Simulation summary

Task: estimate the r2SCAN meta-GGA result for Li8PuO6 (space group R-3).
Answer: Li c-axis RMS displacement at 298 K 0.120 Å, rms vibrational amplitude of lithium in a direction perpendicular to c at 298 K 0.110 Å, Pu c-axis RMS displacement at 298 K 0.060 Å, rms vibrational amplitude of plutonium in a direction perpendicular to c at 298 K 0.063 Å, O c-axis RMS displacement at 298 K 0.088 Å and rms vibrational amplitude of oxygen in a direction perpendicular to c at 298 K 0.086 Å

Q: What does r2SCAN+rVV10 give for AgLa₃GeTe₇ (space group No. 173)?
A: The Ag c-axis RMS displacement at 298 K is 0.210 Å, the rms vibrational amplitude of silver in a direction perpendicular to c at 298 K is 0.115 Å, the La c-axis RMS displacement at 298 K is 0.102 Å, the rms vibrational amplitude of lanthanum in a direction perpendicular to c at 298 K is 0.100 Å, the Ge c-axis RMS displacement at 298 K is 0.091 Å and the rms vibrational amplitude of germanium in a direction perpendicular to c at 298 K is 0.108 Å.